Calculations on Ni5ZnAl2 (I4/mmm) with DFT-r2SCAN yield a density of states at the Fermi level of 0.54 per eV per atom.
With r2SCAN shifted to the HSE06 gap, we obtain for Ca5PdO6 (C2/m) an index of refraction for b-polarized light (589 nm) of 2.06, a refractive index at 589 nm in a direction 46° from the a axis of 2.07 and a refractive index at 27° from [001] at a wavelength of 589 nm of 2.09.
Calculations on a Mg dopant on a Ti site (MgTi) in a-Ti–O (33.3 at.% Ti and 66.7 at.% O) (mean of the individual site values) with DFT-r2SCAN (remark: the same calculation in HSE06 failed its lab check; a learned potential made the glass) yield an E(0/−) - E_VBM of 1.39 eV, an E(−/2−) - E_VBM of 0.63 eV and an E(0/2−) - E_VBM of 1.01 eV.
Calculations on amorphous Nb44Ti38W11Si7 oxide with r2SCAN+rVV10 (remark: a learned potential made the glass) yield a harmonic vibrational heat capacity per unit mass at 100 K of 0.201 kJ/(kg K), a harmonic vibrational heat capacity per unit mass at 150 K of 0.308 kJ/(kg K), a harmonic vibrational heat capacity per unit mass at 200 K of 0.392 kJ/(kg K), a harmonic vibrational heat capacity per unit mass at 250 K of 0.456 kJ/(kg K), a harmonic vibrational heat capacity per unit mass at 300 K of 0.504 kJ/(kg K) and a harmonic vibrational heat capacity per unit mass at 400 K of 0.569 kJ/(kg K).
With r2SCAN+rVV10, we obtain for Rb3UNp2S6 (C2/m) an absolute value of the spin moment μS at the U site (SOC included) of 2.38 Bohr magnetons, an absolute value of the spin moment μS at the Np site (SOC included) of 3.54 Bohr magnetons and a net spin moment with SOC of 10.64 μB per formula unit.
Calculations on HfTiTaPd (P4mm) with DFT-r2SCAN yield a mean atomic volume of 17.6 Å3/atom.
Calculations on SrGaSbO (P63mc) (temperature: 600 K) with DFT-r2SCAN yield a 50% thermal conductivity accumulation frequency at 100 nm grain size of 64 cm⁻¹ and a 90% thermal conductivity accumulation frequency at 100 nm grain size of 117 cm⁻¹.
Calculations on LaCu2Al4Si (P4/nmm) with DFT-r2SCAN (remark: metallic, and in good metals electrons carry most of the heat) yield a B/G of 1.37, a longitudinal sound velocity of 6.41 km/s, a transverse sound velocity of 3.90 km/s, an average sound speed v_avg of 4.31 km/s, a Debye temperature θD of 494 K and a κph,min of 1.2 W m⁻¹ K⁻¹.
Experimentally, CaC2O4 (phase not stated) has a formation enthalpy of -1360.6 kJ/mol (single crystal, 298 K). Calculations on CaC2O4 (Pmna) with DFT-r2SCAN yield a formation energy of -1.96 eV atom⁻¹.
Experimentally, CoSbSe (marcasite type, Pnnm) has a density of 7.68 g/cm³ (298 K, X-ray density). Calculations on CoSbSe (P213) with DFT-r2SCAN yield a G-modulus of 84.7 GPa, an elastic modulus of 202 GPa, a Poisson ratio (ν) of 0.19, a mass per unit volume of 7.96 g/cc, a bulk modulus B of 110 GPa and a universal anisotropy factor AU of 0.12.
With r2SCAN+U, we obtain for ZrTaVO6 (P42nm) a per-axis rms displacement of Zr atoms from equilibrium at 298 K of 0.069 angstrom, a per-axis rms displacement of Ta atoms from equilibrium at 298 K of 0.062 angstrom, a per-axis rms displacement of V atoms from equilibrium at 298 K of 0.061 angstrom and a per-axis rms displacement of O atoms from equilibrium at 298 K of 0.078 angstrom.
With DFT-PBEsol, we obtain for Co8Si3Ge (Pm-3m) (remark: doubtful) a spin polarisation in the vicinity of the Fermi level of -18.24 % and a largest on-site spin moment of 0.197 Bohr magnetons.